According to r2SCAN, orthorhombic IrZrSc₂ (Pnma) has an energy above the ground-state hull of 78 meV atom⁻¹, a cohesive energy of 5.81 eV per atom, a D(EF) of 1.05 per eV per atom, a bare linear specific-heat coefficient γb of 9.96 mJ/(mol K²), a theoretical density of 7.16 g cm⁻³ and a ΔHf (incl. SOC) of -0.592 eV per atom.
According to r2SCAN, Ti8CoSb2 (C2/m) has an energy above the ground-state hull of 95 meV atom⁻¹, a cohesive energy of 4.60 eV per atom, a D(EF) of 0.64 per eV per atom, a bare linear specific-heat coefficient γb of 16.5 mJ/(mol K²), a theoretical density of 6.09 g cm⁻³ and a ΔHf (incl. SOC) of -0.300 eV per atom.
According to r²SCAN+U, monoclinic TlNiS₂O₈ (C2/m) has an energy above the ground-state hull of 86 meV atom⁻¹, a D(EF) of 0.08 per eV per atom, a bare linear specific-heat coefficient γb of 2.3 mJ/(mol K²), a theoretical density of 4.45 g cm⁻³ and a ΔHf (incl. SOC) of -1.365 eV per atom.
At the PBEsol+DMFT level, cubic Fe₄ReV (F4̄3m) shows a γ of 76.68 mJ/(mol K²).
At the r²SCAN+rVV10 level, tetragonal SnCaSb₂ (I4/mcm) shows an energy above the ground-state hull of 37 meV atom⁻¹, a cohesive energy of 3.35 eV per atom, a D(EF) of 0.21 per eV per atom, a bare linear specific-heat coefficient γb of 1.96 mJ/(mol K²), a theoretical density of 5.78 g cm⁻³ and a ΔHf (incl. SOC) of -0.528 eV per atom.
At the r2SCAN level, monoclinic OsTl₃Rb₂O₆ (C2/m) shows an energy above the ground-state hull of 36 meV atom⁻¹, a cohesive energy of 3.91 eV per atom, a D(EF) of 0.22 per eV per atom, a bare linear specific-heat coefficient γb of 6.1 mJ/(mol K²), a theoretical density of 7.91 g cm⁻³ and a ΔHf (incl. SOC) of -1.140 eV per atom.
According to r²SCAN, quasi-harmonic to first order, at constant pressure, with the electrons' part, if any, ScAlO3 perovskite (Pnma) has a r2SCAN-calculated heat capacity Cp at 300 K of 88.5 J/(mol K).
At the r2SCAN level, monoclinic RuPuSr₂O₆ (P2₁/c) shows an energy above the ground-state hull of 31 meV atom⁻¹, a cohesive energy of 5.71 eV per atom, a D(EF) of 0.13 per eV per atom, a bare linear specific-heat coefficient γb of 3.2 mJ/(mol K²), a theoretical density of 7.39 g cm⁻³ and a ΔHf (incl. SOC) of -2.713 eV per atom.